DFT results

* SnP2S6 (space group R3): the RPA on parting layers (on PBEsol's orbitals, with r2SCAN+rVV10's spacing and relaxation) RPA exfoliation energy 14.7 meV/Å^2